{"compound": "CRh3Sc", "space_group": "Pm-3m", "system": "hole transport", "method": "r2SCAN + SOC", "remark": "The undoped crystal's own electrons and holes change the coefficient by 10 μV/K or more up to 10²⁰ per cm³ at 300 K, up to 10²¹ at 600 K and up to 10²¹ at 900 K, and the second set's often at heavier doping and lower temperature too. Those values hang on the overlap, and on giving electrons and holes the same relaxation time. r2SCAN can close a real gap. HSE06 gives these bands no gap", "thermopower at 600 K for a doping level of 1e+18 cm⁻³ [μV/K]": 34, "thermopower at 600 K for a doping level of 1e+19 cm⁻³ [μV/K]": 35, "thermopower at 600 K for a doping level of 1e+20 cm⁻³ [μV/K]": 53, "thermopower at 600 K for a doping level of 1e+21 cm⁻³ [μV/K]": 124}